Cr₂Ge₃O₁₀ (space group Cm)
functional: r2SCAN+U+rVV10
unit cell volume: 559.2 Å³
number of atoms in the cell: 60

TiNi2Al (space group Fm-3m)
functional: HSE06 hybrid DFT
unit cell volume (16 atoms): 199.5 Å³
volume per atom: 12.47 Å³

CrMnP₈ (space group P1)
functional: r2SCAN+rVV10
cell volume (10 atoms): 148.1 Å³

MgHgZnTe₃ (space group Cm)
functional: DFT (PBEsol)
unit cell volume: 381.4 Å³
number of formula units Z: 2

Mg₂ZrLi (space group P4/mmm)
functional: DFT (PBEsol)
conventional cell volume (4 atoms): 83.36 Å³

Rb3K2HgSb2 (space group R-3m)
functional: HSE06 hybrid DFT
volume of the conventional unit cell (hexagonal axes): 1044 Å³
number of atoms in the cell: 24
volume per atom: 43.51 Å³

LiSb₂Te₄ (space group R3̄m)
functional: optB86b-vdW
unit cell volume (hexagonal axes, Z = 3): 621.0 Å³

NaSnH (space group P2₁/m)
functional: vdW-DF
cell volume: 140.9 Å³
number of atoms in the cell: 6

CAsF₅N₂OSe₂ (space group P2₁/c)
functional: vdW-DF
unit-cell volume: 805.9 Å³
number of atoms in the cell: 48

Al₄N₂PAs (space group I4̄2m)
functional: PET-OMAD-S (machine-learned potential)
unit cell volume: 243.6 Å³
number of formula units Z: 2

Si₇C (space group I4̄2m)
functional: r2SCAN0
unit-cell volume (16 atoms): 270.4 Å³

Ta₄Pd₄AgAu₃ (space group C2)
functional: DFT (PBEsol)
conventional cell volume (24 atoms): 382.3 Å³

NbCo₃ (space group R3̄m)
functional: r2SCAN meta-GGA
unit-cell volume (hexagonal axes): 420.2 Å³
number of formula units Z: 9
volume per atom: 11.67 Å³

β-CdP2 (space group P43212)
functional: r2SCAN+D3(BJ)
cell volume V (24 atoms): 551.0 Å³
volume per atom: 22.96 Å³

KCu₄As₂ (space group R3̄m)
functional: r2SCAN+rVV10
unit cell volume (hexagonal axes): 367.5 Å³
number of atoms in the cell: 21

Cu₅Co₁₉O₃₂ (space group Cm)
functional: r2SCAN+U
volume of the conventional unit cell (112 atoms): 1043 Å³
volume per atom: 9.310 Å³

Y₂CF (space group R3̄m)
functional: r2SCAN meta-GGA
unit cell volume (hexagonal axes): 193.9 Å³
number of formula units Z: 3

Hf₂ZnIn (space group P4/mmm)
functional: PET-OMAD-S (machine-learned potential)
unit cell volume: 76.48 Å³
number of formula units Z: 1

Sc₂PtGe (space group Amm2)
functional: r2SCAN meta-GGA
unit cell volume: 151.3 Å³
number of formula units Z: 2
volume per atom: 18.91 Å³

In₄SeS (space group R3̄m)
functional: MACE-MPA-0 (machine-learned potential)
cell volume V (hexagonal axes): 1010 Å³
number of formula units Z: 6

Lu₃InC₂F₄ (space group Cm)
functional: PET-MAD-S 1.6 (machine-learned potential)
unit cell volume: 276.5 Å³
number of formula units Z: 2

BaYNO (space group Pca2₁)
functional: HSE06 hybrid DFT
unit cell volume (Z = 4): 334.4 Å³
volume per atom: 20.90 Å³

Fr₇Fe₂Cl₁₁ (space group C2/m)
functional: r2SCAN+U+rVV10
unit cell volume: 1316 Å³
number of atoms in the cell: 40

ReCoSi (space group Cmcm)
functional: r2SCAN meta-GGA
volume of the conventional unit cell: 277.9 Å³
number of formula units Z: 8

GdTh₂OsSb₂ (space group P6₃/mmc)
functional: r2SCAN+rVV10
cell volume V (12 atoms): 346.4 Å³

HfGa₂ (space group I4₁/amd)
functional: r2SCAN meta-GGA
unit cell volume: 412.3 Å³
number of formula units Z: 8

HfSSe (space group P3m1)
functional: r2SCAN+rVV10
conventional cell volume: 71.11 Å³
number of atoms in the cell: 3

Cr3Si-type Nb₃Rh
functional: r2SCAN meta-GGA
cell volume (8 atoms): 136.5 Å³

YSc3In2N6 (space group P3m1)
functional: HISS
unit cell volume: 145.0 Å³
number of formula units Z: 1

LaOsIrSi (space group Cmcm)
functional: r2SCAN meta-GGA
unit cell volume (Z = 4): 308.2 Å³
volume per atom: 19.26 Å³

SnGe2SiTe8 (space group P-4)
functional: r2SCAN meta-GGA
remark: doubtful: it relaxed to a cell whose proportions differ from the given one's by over 8%
unit-cell volume: 442.0 Å³
number of atoms in the cell: 12

BaAgCrSe3 (space group P21/m)
functional: r2SCAN meta-GGA
unit cell volume: 290.8 Å³
number of atoms in the cell: 12
volume per atom: 24.23 Å³